Simulation summary

Crystal	Space group	Theory	Remark	Magnetic moment [μB/formula unit]
Zr3Sn5O16	Cmmm	r2SCAN meta-GGA	-	0.00
ZrTaMn2	Cmmm	GGA-PBEsol	doubtful: it relaxed to a cell whose proportions differ from the given one's by over 8%	0.39